CaO₂(001) (I4/mmm) on top of NiBr₂(0001) (R3̄m) by r2SCAN+rVV10 => work of separation 0.32 J/m², shortest distance across 3.22 Å, interface dipole 0.00 eV
Al₄SbAs₃ [P4̄3m, #215] by r2SCAN+rVV10 => computed least direct gap with spin-orbit coupling 0.92 eV
Xe [Im-3m] by r2SCAN+D3(BJ) => mean electron mass 0.41 electron masses
matlockite-type BaBrF by r2SCAN+rVV10 => vibrational free energy (50 K) 25 meV/atom, vibrational free energy (100 K) 20 meV/atom, vibrational free energy (200 K) -4 meV/atom, vibrational free energy (298 K) -39 meV/atom, vibrational free energy (600 K) -189 meV/atom, vibrational free energy (1000 K) -448 meV/atom
Sn₃TeS₈ [R3̄m, #166] by r2SCAN+rVV10 => bulk over shear modulus 1.69, longitudinal sound speed 3.74 km/s, transverse sound speed 2.15 km/s, mean sound speed 2.39 km/s, Debye temperature 248 K, minimum lattice thermal conductivity 0.54 W/(m K)
Ba₂MgSn₇ [P4̄m2, #115] by r²SCAN => reflectance (450 nm) 60 %, reflectance (550 nm) 62 %, reflectance (633 nm) 61 %, reflectance (650 nm) 61 %
BeZn3O4 [Pmn21] by PBE0+SOC => computed widest gap near the Fermi level 4.206 eV, computed gap between filled and empty levels 4.206 eV
Sr2Pd3As3 [Immm] by r²SCAN => plasma frequency 3.21 eV, rms Fermi velocity 5.12 ×10⁵ m/s, resistivity times mean free path 26.8 ×10⁻¹⁶ Ω m², lowest plasma frequency 2.49 eV, highest plasma frequency 3.67 eV, resistivity times mean free path along best axis 20.8 ×10⁻¹⁶ Ω m²
LiAg₃Ru₂O₆ [C2/m, #12], (010) face, 13.3-Å-thick slab by r²SCAN => surface energy 1.52 J/m²
4H-SiC [P6₃mc, #186], potassium incorporated on the silicon sublattice, Wyckoff position 2a (0, 0, 0) by DD-RSH-CAM => emission width at 300 K (hole capture at charge -1) 0.33 eV
LiCuMnO4 [Imma] by HSE06 => sizes of the largest moments within atomic spheres (Mn) 2.68 μB, sizes of the largest moments within atomic spheres (Cu) 1.07 μB, sizes of the largest moments within atomic spheres (O) 0.31 μB
Pd₈P₂S [C2/m, #12] by r²SCAN => plasma frequency 3.55 eV, rms Fermi velocity 3.71 ×10⁵ m/s, resistivity times mean free path 16.1 ×10⁻¹⁶ Ω m², lowest plasma frequency 2.67 eV, highest plasma frequency 3.99 eV, resistivity times mean free path along best axis 13.3 ×10⁻¹⁶ Ω m²
TlCoCl3 [P63/mmc], neutral Co vacancy, 30-atom cell, from the pure elements by PBEsol (remark: doubtful) => defect formation energy -0.13 eV
Li₂UTiS₄ [P2/m, #10] by HSE06 => computed band gap 0.90 eV
CsRb₂TcCl₈ [P2/m, #10] by HSE06 => computed band gap 1.81 eV
Cs₂NdNpO₆ [Fm3̄m, #225] by r²SCAN => nearest neighbours (Np–O) 2.03 Å, nearest neighbours (Nd–O) 2.42 Å, nearest neighbours (Cs–O) 3.15 Å
Bi₂Se₂S [Immm, #71], holes by r2SCAN + spin-orbit coupling (remark: The undoped crystal's own electrons and holes change the coefficient by 10 μV/K or more up to 10¹⁹ per cm³ at 300 K, up to 10²⁰ at 600 K and up to 10²⁰ at 900 K, and the second set's often at heavier doping and lower temperature too. Those values, of which some even have their sign reversed, hang on the gap, and on giving electrons and holes the same relaxation time. r2SCAN usually makes a gap too narrow. HSE06 gives these bands a gap of 0.10 eV) => Seebeck coefficient at 300 K (doping 1e+18 per cm³) 89 μV/K, Seebeck coefficient at 300 K (doping 1e+19 per cm³) 222 μV/K, Seebeck coefficient at 300 K (doping 1e+20 per cm³) 119 μV/K, Seebeck coefficient at 300 K (doping 1e+21 per cm³) 47 μV/K
Ti₆O₂N [P3̄1m, #162], (101̄0) face, terminated by Ti₂O over Ti₂N by r²SCAN => outer atoms move out from slab middle (Ti) -0.13 Å, outer atoms move out from slab middle (O) -0.03 Å
SbAs3Te6 [P21/m], (10-2) surface, ending in Te over SbTe by r2SCAN+rVV10 => tensile surface stress averaged over directions 0.2 N/m
La3Pd2Si2N3 [I4/mmm] by r²SCAN => plasma frequency 3.68 eV, rms Fermi velocity 4.74 ×10⁵ m/s, resistivity times mean free path 18.2 ×10⁻¹⁶ Ω m², lowest plasma frequency 2.39 eV, highest plasma frequency 4.18 eV, resistivity times mean free path along best axis 14.2 ×10⁻¹⁶ Ω m²
CI₄ [I4̄2m, #121], uniaxial strain ε = +0.8% along [110] by HSE06+D3 => computed smallest direct gap 2.153 eV
MgCd₂O₃ [P3̄m1, #164], (0001) in-plane biaxial strain of -0.75% by r²SCAN => lowest optical phonon at the zone centre (negative if imaginary) 98.54 cm⁻¹, mean lattice thermal conductivity at 300 K 6.852 W/(m K), lattice thermal conductivity across the c axis at 300 K 7.019 W/(m K), lattice thermal conductivity along the c axis at 300 K 6.517 W/(m K), mean lattice thermal conductivity at 300 K with a single isotope of each element 6.987 W/(m K)
NiMnF₆ [R3̄, #148] by Boltzmann equation in r2SCAN+U (remark: without scattering by spins) => ratio of the best direction's lattice thermal conductivity to the worst's at 300 K by the Boltzmann equation in r2SCAN+U 1.39, lattice thermal conductivity in its worst direction at 300 K by the Boltzmann equation in r2SCAN+U 8.35 W/(m K), mean lattice thermal conductivity at 300 K by the Boltzmann equation in r2SCAN+U 9.44 W/(m K), mean lattice thermal conductivity in r2SCAN+U at 300 K in grains of 20 nm 4.1 W/(m K)
CrVO4-type InPO₄, oxygen monovacancy, site (0, 0.25, 0.06), multiplicity 8, Wyckoff letter f by r2SCAN with HSE06 band edges (remark: further charges may be stable) => unpaired electrons (charge +2) 0.00, unpaired electrons (charge +1) 1, unpaired electrons (charge 0) 0.00
Ba₆NiPd₂Au [R3, #146] by r²SCAN => mean Bader basin volume (Ba) 37.9 Å³, mean Bader basin volume (Ni) 39.5 Å³, mean Bader basin volume (Pd) 44.3 Å³, mean Bader basin volume (Au) 46.5 Å³
Bi2Te3 on GaS by r2SCAN+rVV10 with HSE06 band edges => electron barrier from the lower sheet into the upper -1.47 eV
Ca₃Ir₄Ge₄ [I4̄3m, #217] by PBEsol + spin-orbit coupling => highest phonon energy 40 meV
half-Heusler ScNiSb by r²SCAN => energy of formation -0.99 eV per atom
C₁₅H₁₂Cl₂N₂O₃ [Cc, #9] by HSE06 => computed band gap 3.28 eV
LaIrGe [I4₁md, #109] by r²SCAN => percent change of axes for 1 percent of volume (a) 0.45, percent change of axes for 1 percent of volume (c) 0.11
Fr6H2BrCl3 [Cm] by PBEsol => bulk modulus 11 GPa
AgLaZnIn₂ [I4̄m2, #119] by PET-MAD-S 1.6 (machine-learned potential) => elastic constant C11 94.22 GPa, elastic constant C12 53.94 GPa, elastic constant C13 64.84 GPa, elastic constant C33 102.0 GPa, elastic constant C44 -11.13 GPa